{"compound": "SnGe4Si7", "space_group": "P3m1, no. 156", "method": "TASK", "remark": "doubtful: the gap is so narrow that the bands may be inverted", "hole mass (harmonic mean over directions) [m_e]": 0.204}
{"compound": "Ni3Nb7O20", "space_group": "Cmmm, no. 65", "method": "r2SCAN meta-GGA", "density [g/cm³]": 5.60, "energy above competing phases [meV/atom]": 39, "cohesive energy [eV/atom]": 6.41, "states at Fermi level [per eV per atom]": 0.20}
{"compound": "Cd2Be2S3Se", "space_group": "Amm2, no. 38", "method": "PET-OMAD-S (machine-learned potential)", "elastic Debye temperature [K]": 321.7}
{"compound": "RbPtOsO6", "space_group": "Imma, no. 74", "method": "r2SCAN meta-GGA", "net spin moment (with spin-orbit coupling) [μB per formula unit]": 0.65}
{"compound": "TmSc2In3Te6", "space_group": "C2/m", "method": "r²SCAN+rVV10", "nearest neighbours (Sc–Te) [Å]": 2.95, "nearest neighbours (Tm–Te) [Å]": 3.02, "nearest neighbours (In–Te) [Å]": 3.30}
{"compound": "Cs2Pa2USe6", "space_group": "C2/m", "method": "r²SCAN+rVV10", "states at the Fermi level [per eV per atom]": 0.27}
{"compound": "LaSc2Al3", "space_group": "P4/mmm, no. 123", "method": "r2SCAN meta-GGA", "permittivity at 633 nm (ε1)": -3.1, "permittivity at 633 nm (ε2)": 26}
{"compound": "Mg3Hg2SeTe4", "space_group": "R3m", "method": "DFT (PBEsol)", "volume [Å³ per atom]": 32}
{"compound": "Ti2W2Mn", "space_group": "I4/mmm, no. 139", "method": "r2SCAN meta-GGA", "volume [Å³ per atom]": 16}
{"compound": "Y2Ag2Te3S", "space_group": "Cm, no. 8", "method": "r²SCAN+rVV10 and r²SCAN", "largest shear thickness coupling k2 [%]": 1.9, "largest clamped film e31f [C/m²]": 0.43, "largest harvesting figure [GPa]": 1.2}
{"compound": "ZnMoN2", "space_group": "P63/mmc", "system": "+1.5% biaxial strain in the (10-10) plane, other dimensions held", "method": "DFT (PBEsol)", "lowest optical phonon at the zone centre (negative if imaginary) [cm⁻¹]": 46.14}
{"compound": "Ta5In2C3", "space_group": "R-3m, no. 166", "method": "r2SCAN meta-GGA", "density [g/cm³]": 13.30, "mean distance to the nearest neighbour [Å]": 2.358, "lattice constant a [Å]": 3.130, "lattice constant c [Å]": 51.66, "mean distance from the In site to its 12 nearest neighbours [Å]": 3.076}